Simulation summary

CuIn3Sb2Te2 in P-4m2 was studied in r2SCAN, where its cell volume V (8 atoms) equals 262.2 Å³. Within r2SCAN, TaNb5Pt2 in P-4m2 is found to have a cell volume V of 138.2 Å³ and a number of atoms in the cell of 8. SrZn2 in Cmmm was studied in LDA (remark: doubtful: the cell's symmetry or starting geometry may have kept it from a lower structure), where its cell volume V equals 137.1 Å³ and its number of atoms in the cell equals 6. NaBaCuO3 in P2/m was studied in r2SCAN+rVV10, where its cell volume V equals 187.3 Å³ and its number of atoms in the cell equals 12.